With r2SCAN meta-GGA, we obtain for Y6Cu5 (Immm) a unit cell volume (Z = 2) of 491.7 Å³.
Calculations on Ti3V2Si3 (P63/mcm) with r2SCAN meta-GGA yield a unit cell volume of 228.0 Å³ and a number of atoms in the cell of 16.
Calculations on ordered Mg0.25Hg0.5Cd0.25Se (I-42m) with r²SCAN+rVV10 yield a unit cell volume of 448.8 Å³, a number of atoms in the cell of 16 and a volume per atom of 28.05 Å³.
With r2SCAN meta-GGA, we obtain for VBN2 (R3m) a unit cell volume (hexagonal axes) of 88.56 Å³ and a number of formula units Z of 3.
With HSE06 hybrid DFT, we obtain for Ag3Al (Cmmm) a unit cell volume of 136.2 Å³ and a number of formula units Z of 2.
With r²SCAN+rVV10, we obtain for MgCdO2 (Pmmn) a unit cell volume of 89.24 Å³, a number of formula units Z of 2 and a volume per atom of 11.16 Å³.
Calculations on ZrP5 (Cmcm) with DFT-LDA yield a unit cell volume of 386.6 Å³ and a number of formula units Z of 4.
Calculations on PoSe2 (C2/m) with DFT-LDA yield a unit cell volume of 333.4 Å³ and a number of formula units Z of 4.
With B3LYP, we obtain for Na3WO4Cl (P4/nmm) a unit cell volume of 308.3 Å³, a number of formula units Z of 2 and a volume per atom of 17.13 Å³.
With r2SCAN meta-GGA, we obtain for TlCdVO4 (P1) a unit cell volume of 254.7 Å³ and a number of formula units Z of 2.
Calculations on NaLiMg2F6 (Amm2) with DFT-LDA yield a unit cell volume of 199.1 Å³ and a number of formula units Z of 2.
With PBEsol+D3(BJ), we obtain for KAlTe2 (I4/mcm) a unit cell volume of 460.1 Å³, a number of formula units Z of 4 and a volume per atom of 28.76 Å³.
With rMS-RPBEl, we obtain for ordered Mg2Sn0.5Si0.5O4 (P3m1) a unit cell volume of 164.4 Å³ and a number of atoms in the cell of 14.
With MACE-MPA-0+D3(BJ) (machine-learned potential), we obtain for Cd2Mg5Se7 (R3m) a unit cell volume (hexagonal axes) of 1128 Å³, a number of formula units Z of 3 and a volume per atom of 26.87 Å³.
Calculations on HfZrSiGeO8 (I-4m2) with DFT (PBE) yield a unit cell volume of 276.8 Å³ and a number of formula units Z of 2.
Calculations on lead(II) oxide (P4/nmm) with rev-vdW-DF2 yield a unit cell volume (4 atoms) of 75.33 Å³ and a volume per atom of 18.83 Å³.